Computed values

Ag4 Al2 La3 (C2/m, no. 12); r2SCAN; density of states at the Fermi level 0.82 per eV per atom
Rh5 Sr2 Zn5 (Pmmm, no. 47); r2SCAN; spectral reflectance R(λ) at 450 nm 54 %; spectral reflectance R(λ) at 550 nm 61 %; spectral reflectance R(λ) at 633 nm 63 %; spectral reflectance R(λ) at 650 nm 63 %
Co5 Nb3 Ti2 (P4/mmm, no. 123); PET-OMat-S (machine-learned potential); bulk elastic modulus 182 GPa
In8 Ir1 Sc2 (P4/mmm, no. 123); r2SCAN; lightness (L*) 83; redness (a*) -1; b* value 3; CIELAB chroma 3